Q: What does optB86b-vdW give for TiTe₃ (titanium tritelluride) [No. 11]?
A: The calculated band gap of the free-standing monolayer is 0.00 eV.

Task: estimate the r2SCAN+D4 result for ordered HfSe₁.₅S₁.₅ [No. 6].
Answer: calculated band gap of the free-standing monolayer 0.99 eV

Q: What does r2SCAN+rVV10 give for ScSb₃Te₆ [No. 166]?
A: The calculated band gap of the free-standing monolayer is 0.85 eV.